1. CuGa2 with Fe substituted for 1 of the 7 Cu atoms and Bi for 3 of the 14 Ga atoms: r2SCAN (remark: it fails the test of stability) relative formation volume ΔVf/V_elements -7.46 %, enthalpy of formation 0.0478 eV/atom, formation energy relative to competing phases 0.12 eV/atom
2. Ni3Sn2 alloyed with Cu at 1 of 12 Ni positions: r2SCAN relative formation volume ΔVf/V_elements -13.9 %, enthalpy of formation -0.251 eV/atom, formation energy relative to competing phases 0.0031 eV/atom
3. Pt3Sn alloyed with Ni at 6 of 15 Pt positions: r2SCAN relative formation volume ΔVf/V_elements -11.91 %, enthalpy of formation -0.3571 eV/atom, formation energy relative to competing phases 0.0357 eV/atom
4. Au3Zn with Fe substituted for 7 of the 24 Au atoms and Ga for 2 of the 8 Zn atoms: r2SCAN (remark: it fails the test of stability) relative formation volume ΔVf/V_elements -1.95 %, enthalpy of formation -0.0749 eV/atom, formation energy relative to competing phases 0.067 eV/atom